compound & space group & system & theory & Ru isomer shift relative to Ru metal [mm/s] & Mössbauer quadrupole coupling of ruthenium [mm/s] & V$_{zz}$(Ru) [×10²¹ V/m²] & quadrupole asymmetry parameter for ruthenium \\
\hline
SrRuGa & P4/nmm & 99Ru Mössbauer spectrum & r2SCAN & -0.55 & 0.67 & 8.71 & 0.00 \\